Computed values

Compound, Space group, Theory, Shear elastic modulus [GPa], Elastic modulus [GPa], Poisson's ratio, Density ρ [g/cc], Bulk modulus (K) [GPa], A^U
CsSrN9, C2/c, DFT-r2SCAN, 15.9, 40.1, 0.26, 3.15, 26.3, 0.57